Computed values

SrBr2 (P4/n, #85) was studied in r2SCAN, where its vertical energy gap from the conduction band edge to the next band up equals 0.58 eV, its minimum splitting between the top two valence bands near the VBM equals 0.00 eV, its effective hole mass mh* along the direction of smallest mass equals 1.88 mₑ, its maximum eigenvalue of the hole effective-mass tensor equals 7.30 mₑ, its depth of the highest opposite-spin valence state below the valence band maximum equals 0.00 eV and its separation ΔE between the top valence band and the next lower band at the hole band edge equals 0.09 eV.